Simulation summary

Crystal; Space group; Theory; Remark; Result
Fe₂DyB₂; No. 70; DFT (r2SCAN); 4f moments left out; total magnetization per formula unit 0.00 μB
GeCl₂; No. 62; rev-vdW-DF2; -; total magnetic moment 0.00 μB per formula unit
La₂N₃H₃; No. 70; DFT (r2SCAN); -; net magnetic moment 0.00 μB/formula unit
GaSb; -; r2SCAN+rVV10; -; total magnetic moment per formula unit 0.00 μB
CoFeC₂O₆; No. 2; PBE+U; -; net moment 0.00 μB/formula unit
OsCrSr₂O₆; No. 126; r2SCAN+U; -; magnetic moment 0.00 μB per formula unit
AlZn₃AgTeS₄; No. 1; DFT (r2SCAN); -; net magnetic moment 0.00 μB/formula unit
Ag₂LiSbS₄; No. 82; r2SCAN+rVV10; -; magnetic moment per formula unit 0.00 μB